DFT results

compound	space group	functional	result
CoSeCl	P3m1, No. 156	r2SCAN+rVV10	electron effective mass in the ab plane 1.2 m_0; effective mass of electrons along the crystallographic c axis 1.8 m_0
UBr3Cl	C2/m, No. 12	r2SCAN+rVV10	m<sub>e</sub>* (12° from [10−1]) 2.6 m_0; electron effective mass along the b axis 3.0 m_0; m<sub>e</sub>* (12° from [101]) 13 m_0
Mn(SCN)2·4H2O	P21/c	r2SCAN+rVV10	electron effective mass along the b axis 4.1 m_0; CB effective mass m<sub>e</sub>* at 9° from the a* direction 6.2 m_0; effective mass of electrons at an angle of 9° to the crystallographic c axis 29 m_0
C12H13Cl3N4O	P-1	r2SCAN+rVV10	electron effective mass at 3° from the a axis 2.5 m_0; m<sub>e</sub>* at 12° from b 23 m_0
KMnP	P4/nmm	r2SCAN+rVV10	electron effective mass in the ab plane 1.6 m_0; effective mass of electrons along the crystallographic c axis 1.4 m_0
Cu<sub>2</sub>SiO<sub>3</sub>	Imm2, No. 44	r²SCAN	electron effective mass along the b axis 0.50 m_0; electron effective mass along [100] 0.58 m_0; effective mass of electrons along the crystallographic c axis 0.86 m_0
FrCmSe<sub>4</sub>	P4/nbm, No. 125	r2SCAN+rVV10	electron effective mass in the ab plane 0.36 m_0; effective mass of electrons along the crystallographic c axis 2.3 m_0
C13H17NO	P21	r2SCAN+rVV10	electron effective mass along [100] 2.8 m_0; electron effective mass along the b axis 15 m_0
Bi<sub>2</sub>Ru<sub>3</sub>Zr<sub>2</sub>	R3m, No. 160	r²SCAN	electron effective mass in the ab plane 0.60 m_0; effective mass of electrons along the crystallographic c axis 0.46 m_0
Si<sub>2</sub>O<sub>3</sub>Cl<sub>2</sub>	R-3, No. 148	r2SCAN+rVV10	electron effective mass in the ab plane 0.62 m_0; effective mass of electrons along the crystallographic c axis 0.61 m_0
CrFeO<sub>2</sub>Cl<sub>2</sub>	Pmm2, No. 25	r2SCAN+U+rVV10	electron effective mass along [100] 3.4 m_0; electron effective mass along the b axis 26 m_0
TlSrSeBr	R3m	r2SCAN+rVV10	electron effective mass in the ab plane 0.40 m_0; effective mass of electrons along the crystallographic c axis 0.50 m_0
ScCs<sub>2</sub>F<sub>5</sub>	P4/mmm, No. 123	r²SCAN	electron effective mass in the ab plane 28 m_0; effective mass of electrons along the crystallographic c axis 1.6 m_0